Computed values

1. magnesium metagermanate (P2₁/m), +3.6% (001) biaxial strain, out-of-plane dimension fixed: HSE06+BSE binding energy of the lowest direct exciton 0.947 eV, energy of the lowest bright exciton 4.138 eV, refractive index at 589 nm with excitons 1.754 [experiment: unstrained MgGeO3 (phase not stated): refractive index 1.741 (at 589 nm, least principal value)]
2. rubidium hexafluorotantalate(V) (Fm3̄m): HSE06+BSE binding energy of the lowest direct exciton 4.926 eV, energy of the lowest bright exciton 4.573 eV, refractive index at 589 nm with excitons 1.391
3. CCl3F3Ge (C2/m), +3% uniaxial strain along [100]: G0W0+BSE binding energy of the lowest direct exciton 2.936 eV, energy of the lowest bright exciton 6.222 eV, refractive index at 589 nm with excitons 1.529
4. Cd1 F4 Pb1 (C2/m), keeping the PbCuF₄ lattice: HSE06+BSE binding energy of the lowest direct exciton 0.860 eV, energy of the lowest bright exciton 4.273 eV, refractive index at 589 nm with excitons 1.894